Simulation summary

## monoclinic C<sub>8</sub>H<sub>18</sub>As<sub>2</sub>O<sub>4</sub> (C2/m)
PET-MAD-S 1.6+D3(BJ) (machine-learned potential) results
cell volume: 684.0 Å³
number of atoms in the cell: 64

## tetragonal Mg<sub>2</sub>Cd<sub>3</sub>Se<sub>5</sub> (I-4m2)
r²SCAN results
unit-cell volume (20 atoms): 555.7 Å³

## AlInS2Se (Cc)
optB88-vdW results
unit cell volume (Z = 4): 550.4 Å³

## monoclinic Na<sub>2</sub>PdAs<sub>2</sub> (P2<sub>1</sub>/c)
r2SCAN+rVV10 results
unit cell volume: 198.2 Å³
number of atoms in the cell: 10

## LaPt2Al2 (P4/mmm)
HISS results
cell volume V (5 atoms): 98.41 Å³

## tetragonal V<sub>2</sub>MoPd (P4/nmm)
MACE-MPA-0 (machine-learned potential) results
volume of the unit cell: 116.6 Å³
number of atoms in the cell: 8

## rhombohedral RbTi<sub>3</sub>Bi<sub>3</sub>Te (R-3m)
r²SCAN results
cell volume (hexagonal axes): 1343 Å³
number of formula units Z: 6
volume per atom: 27.97 Å³

## orthorhombic CsLuCdTe<sub>3</sub> (Cmcm)
r2SCAN+rVV10 results
volume of the conventional unit cell: 870.7 Å³
number of atoms in the cell: 24